r2SCAN run on HfCrSb4 (Cm) finished: volume of the unit cell (Z = 2) = 288.8 Å³
PET-OMat-S (machine-learned potential) run on FeCoSn2Si2 (C2) finished: unit cell volume = 184.9 Å³, number of formula units Z = 2
r2SCAN+U run on Rb2VF5 (P4/mmm) finished: unit cell volume (Z = 1) = 152.2 Å³, volume per atom = 19.02 Å³
PBEsol run on Ni3Fe3Cu2 (Cmmm) finished: unit cell volume = 175.5 Å³, number of atoms in the cell = 16, volume per atom = 10.97 Å³
r2SCAN run on Sr3Mg2Zn4Ga6 (I4/mmm) finished: volume of the unit cell (30 atoms) = 641.7 Å³, volume per atom = 21.39 Å³
HSE06 run on Ti3Pt2NiSi3 (Cm) finished: unit-cell volume = 569.1 Å³, number of atoms in the cell = 36, volume per atom = 15.81 Å³
PBE run on La2RhAsTe (P6_3/mmc) finished: volume of the conventional unit cell (Z = 2) = 271.7 Å³
PET-MAD-S 1.6 (machine-learned potential) run on Ba3Mg2Zr3Sb10 (Amm2) finished: cell volume V (Z = 2) = 1012 Å³